Simulation summary

cristobalite-type BPO4 (I-4) / DFT (PBEsol) (remark: doubtful: two programs disagree under PBEsol) / thermal expansion coefficient along the c axis at 300 K: -2.653 10⁻⁶/K [observed: linear thermal expansion coefficient 2.1 10⁻⁶/K (low-cristobalite type, along c, 298 to 1173 K, powder XRD)]